- amorphous TiO2, Ir on Ti's site: HSE06 hybrid DFT (remark: this method failed its lab check; a learned potential made the glass) standard deviation over sites of the +1/0 transition level above the valence band edge 0.17 eV, standard deviation over sites of the 0/-1 transition level above the valence band edge 0.16 eV, standard deviation over sites of the -1/-2 transition level above the valence band edge 0.39 eV, standard deviation over sites of the -2/-3 transition level above the valence band edge 0.24 eV, standard deviation over sites of the -1/-3 transition level above the valence band edge 0.29 eV
- tetragonal AuPd₂ (#139): DFT-LDA theoretical band gap 0.00 eV
- Y2CuIn8 (P4/mmm): r2SCAN meta-GGA unscreened Drude plasma frequency ħω_p 4.98 eV, minimum unscreened ħω_p over polarizations 4.21 eV, lowest plasmon energy ħω_pl 11.99 eV, −ε′/ε″ (633 nm) 0.62, absorptance averaged over the solar spectrum in the opaque limit 28 %, T_vis of a 10 nm film 16 %
- Fm-3m NaI(110) on Pnma Ca2Sn(100): r²SCAN+rVV10 ideal work of separation (W_sep) 0.543 J/m2, minimum interfacial distance 3.08 Å, interface dipole 0.444 eV
- langasite-type CTAS: r2SCAN meta-GGA high-frequency relative permittivity 3.09, ionic dielectric constant 11.4, index of refraction 1.76, Δn 0.037, electronic zero-frequency reflectivity R(0) 0.075, α_e 26.8 Å³ per formula unit
- cubic CaS(100) with a tetragonal CuAl₂(110) overlayer: r²SCAN+rVV10 (remark: this method failed a lab check: work of separation) ideal work of separation (W_sep) 0.942 J/m2
- hexagonal CdPtZr (#194): r2SCAN meta-GGA crystallographic density D_x 11.65 g/cm^3, energy above the convex hull of competing phases 1 meV atom⁻¹, energy of cohesion 4.95 eV/atom, DOS at E_F 0.48 per eV per atom
- tetragonal Ga₃CuAs₂Te₂ (#115): r²SCAN+rVV10 and r²SCAN ν of the strongest IR band 252 cm-1, I_IR of the strongest band 655 km/mol, IR intensity summed over all modes 1178 km/mol, highest polar LO phonon frequency 271 cm-1
- K2NaYF6 (Fm-3m): r2SCAN meta-GGA electron band mass 0.57 m₀
- Rb2Li2SiO4 (P-1), P on Si's site, in the growth that favours it most: r²SCAN with HSE06 band edges (remark: further charges may be stable) E_f(q = +1, E_F = E_VBM) -3.08 eV, E_f(q = -1, E_F = E_VBM) 7.28 eV
- CdC10N2H8I2 (Cmmm), holes: HSE06+SOC highest power factor normalised by the relaxation time at 300 K 14 ×10¹⁰ W/(m K² s), highest power factor normalised by the relaxation time at 600 K 20 ×10¹⁰ W/(m K² s), highest power factor normalised by the relaxation time at 900 K 23 ×10¹⁰ W/(m K² s)
- tetragonal AlInAs₂(112) [zincblende (110)]/cubic BAs(110) heterojunction: r²SCAN+rVV10 with HSE06 band edges valence band offset ΔE_v (positive if lower in BAs) -0.25 eV, conduction band offset ΔE_c (positive if lower in BAs) -0.60 eV